Computed values

Compound & Symmetry & Method & Remark & Result \\
\hline
alpha-PbO & P4/nmm & rev-vdW-DF2 & - & conventional cell volume 81.95 Å³; number of formula units Z 2; volume per atom 20.49 Å³ \\
VIrAl$_2$ & No. 123 & DFT (LDA) & - & volume of the conventional unit cell (4 atoms) 54.27 Å³ \\
Sb$_5$Se$_8$ & No. 216 & DFT (PBEsol) & - & unit-cell volume (Z = 4) 1599 Å³ \\
vanadium(IV) oxide & No. 119 & DFT (r2SCAN) & - & unit-cell volume 274.6 Å³; number of atoms in the cell 24; volume per atom 11.44 Å³ \\
AgAu2Sb & Pmmm & DFT (r2SCAN) & - & cell volume V 86.70 Å³; number of atoms in the cell 4 \\
In4AlGaP3As3 & Cm & TPSS & - & unit cell volume (24 atoms) 616.5 Å³ \\
In$_2$AlGa$_2$As$_5$ & No. 1 & DFT (PBEsol) & - & cell volume V 247.7 Å³; number of formula units Z 1; volume per atom 24.77 Å³ \\
NaAgCu2Se2 & P4mm & DFT (r2SCAN) & - & cell volume (Z = 1) 108.2 Å³ \\
In$_6$N$_2$As$_3$Sb & No. 156 & DFT (LDA) & - & cell volume (Z = 1) 285.8 Å³ \\
alpha-Zn2V2O7 & C2/c & hybrid DFT (HSE06) & - & conventional cell volume (44 atoms) 592.4 Å³ \\
Ba$_4$SeS$_3$ & No. 221 & DFT (PBEsol) & - & volume of the conventional unit cell (8 atoms) 262.2 Å³ \\
Cr$_2$BrCl$_5$ & No. 8 & r2SCAN+rVV10 & - & cell volume 366.4 Å³; number of formula units Z 2 \\
SnGe$_2$Se$_3$ & No. 8 & DFT (PBEsol) & - & volume of the conventional unit cell (12 atoms) 280.9 Å³ \\
Sr$_2$Mg$_5$Ga$_3$ & No. 115 & DFT (r2SCAN) & - & unit-cell volume (Z = 1) 254.1 Å³; volume per atom 25.41 Å³ \\
TaSi$_2$C$_3$ & No. 44 & rev-vdW-DF2 & - & conventional cell volume (12 atoms) 138.8 Å³ \\
Ca2Zn2AsS2Cl & Imm2 & DFT (r2SCAN) & - & cell volume 358.3 Å³; number of formula units Z 2 \\
stishovite (silicon(IV) oxide) & No. 136 & rigid-ion Morse (force field) & - & cell volume (Z = 2) 50.12 Å³; volume per atom 8.353 Å³ \\
CaNiRuGa$_2$ & No. 119 & DFT (r2SCAN) & - & conventional cell volume (10 atoms) 174.7 Å³; volume per atom 17.47 Å³ \\
TiNiAl & No. 194 & DFT (r2SCAN) & - & cell volume 166.4 Å³; number of formula units Z 4; volume per atom 13.87 Å³ \\
carborundum & No. 44 & AM05 & - & unit cell volume 213.1 Å³; number of formula units Z 10 \\
LiNb$_2$Te$_4$ & No. 156 & r2SCAN+rVV10 & - & unit-cell volume (7 atoms) 182.8 Å³; volume per atom 26.12 Å³ \\
PTe & No. 12 & rVV10 & doubtful: the cell's symmetry or starting geometry may have kept it from a lower structure & unit-cell volume (24 atoms) 608.4 Å³; volume per atom 25.35 Å³ \\
antiperovskite La$_3$AlN & - & r2SCAN-L & - & unit cell volume 131.8 Å³; number of formula units Z 1 \\
PbMg$_4$TeS$_2$Se$_2$ & No. 8 & DFT (r2SCAN) & - & cell volume V (20 atoms) 453.9 Å³; volume per atom 22.69 Å³ \\